Q: What does r2SCAN meta-GGA give for ZnHf2Zr3Ta2O16 (P-1)?
A: The unit cell volume is 522.2 Å³ and the number of atoms in the cell is 48.